Simulation summary

When tetragonal Bi4 Si1 Te5 (I4/m, No. 87) is calculated with DFT (r2SCAN), the α_sol (flat surface) is 15 %, the localised surface plasmon Q factor (−ε1/ε2) for 633 nm light is 1.30, the reflectance at 633 nm is 78 %, the visible light transmittance of a film 10 nm thick is 23 % and the variation of reflectance R with polarisation at 633 nm is 5 points.